Calculated properties

According to r2SCAN, CdSnBi (C2/m) has a ρ of 6.86 g/cm^3, a ΔE vs. competing phases of 47 meV atom⁻¹ and a crystal binding energy relative to isolated atoms of 2.16 eV per atom. At the r²SCAN+D4 level, Bi3LiO4I2 (Cmcm) shows a net magnetization of 0.0 μ_B/atom. According to r²SCAN, for the best-conducting or the mean polarisation, Ba2Sb (I4/mmm) has a ħω at interband Im ε = 1 (best-conducting or mean polarization) of 0.34 eV. According to PBE, YCs3H6 (P21/c) has a mean atomic volume of 26 Å^3/atom. At the r2SCAN level, a 2D slab of Pt2TiTe2Se4 (remark: doubtful) shows an E_vac − E_CBM of 4.4 eV. According to MACE-MPA-0 (machine-learned potential), In3Ag2 (P-3m1) has a lowest zone-centre optic mode frequency (negative when imaginary) of 47.68 cm⁻¹. At the r2SCAN level, GeSe (Cmcm) shows an ε_∞ of 26.76. According to r²SCAN+rVV10, SrSnP (P4/nmm) has a formation enthalpy of -0.9 eV per atom. According to r2SCAN, BaAc3 (I4/mmm) has a formation enthalpy of 0.1 eV per atom. At the LDA level, CN-grafted germanium (111) with an applied strain of +0.7% shows a grafting energy of 0.276 eV per site, an ionization potential of 8.81 eV and an electron affinity χ of 8.81 eV. At the PBEsol level, NaAlGe (P4/nmm) shows a ρ of 3.23 g/cm^3 and a DOS at E_F of 0.17 per eV per atom. At the PBE level, fergusonite NbYO4 (remark: doubtful: it includes the strain energy of another functional's geometry) shows a formation enthalpy of -3.2 eV per atom.